Simulation summary

Sr3Cu8Sn4 in P63mc, no. 186 by r2SCAN meta-GGA → strontium 4d density of states at the Fermi energy per eV per strontium atom 0.39, copper 3d density of states at the Fermi energy per eV per copper atom 0.10, tin 5s density of states at the Fermi energy per eV per tin atom 0.029, tin 5p density of states at the Fermi energy per eV per tin atom 0.56
Ag2GeSiTe4 in Fmm2, no. 42, substitutional In on the Ge site (InGe), substituted fraction x = 1/4 by MACE-MPA-0 (machine-learned potential) → substitution energy E_sub -0.78 eV
LaIrSn3 in I4mm, no. 107 by HSE06 hybrid DFT → softest optical mode frequency at q = 0 (negative if unstable) 64.92 cm⁻¹
alpha-cristobalite GaPO4, electron carriers by HSE06+SOC → (S²σ/τ)_max at T = 300 K 3.0 ×10¹⁰ W/(m K² s), (S²σ/τ)_max at T = 600 K 8.3 ×10¹⁰ W/(m K² s), (S²σ/τ)_max at T = 900 K 15 ×10¹⁰ W/(m K² s)
AgInGeS4 in I-4, no. 82, at a temperature of 600 K by r²SCAN+rVV10 → ω at 50% κph accumulation 26 cm⁻¹, ω at 90% κph accumulation 76 cm⁻¹
SrCuGa2Sn in Imm2, no. 44 by DFT (PBEsol) → crystallographic density Dx 6.465 g/cc, average nearest-neighbor distance 2.639 angstrom, a 4.355 angstrom, b lattice parameter 4.415 angstrom, lattice constant c 10.94 angstrom, Cu-site bond length averaged over the 5 nearest neighbours 2.534 angstrom
bcc K(110)/tetragonal InBi(102) interface, fit 2 by r²SCAN+rVV10 → work of separation (WoS) 0.964 J/m², minimum interfacial distance 3.32 angstrom, work function difference (K minus InBi) -1.79 eV
KCaCeBr6 in P-31c by r²SCAN+U → n(K 3p) per atom summed over filled states 6.0, centre of gravity of the occupied K 3p states with respect to the top of the valence band -13.08 eV, n(Ce 5d) per atom summed over filled states 1.6, n(Ce 4f) per atom summed over filled states 1.2, centre of gravity of the occupied Ce 4f states with respect to the top of the valence band -0.14 eV, n(Br 4p) per atom summed over filled states 5.6
cubic YZn(110)/orthorhombic PtO2(010) stack by r²SCAN+rVV10 with HSE06 band edges (remark: this method failed a lab check: a barrier's change between two metals on one substrate) → Schottky barrier height for electrons 1.04 eV, Schottky barrier height for holes 1.07 eV
YNb0.25Ta0.75O4 in C2/c, random alloy by r2SCAN meta-GGA → volume 12.3 A^3/atom
BaMg3La2 in P4/mmm, no. 123 by DFT (PBEsol) → density of states N(E) averaged over approximately EF ± 0.4 eV 0.994 states/eV per atom
NaHgAlCl6 in C2 by r²SCAN+rVV10 → heat of formation -1.54 eV/atom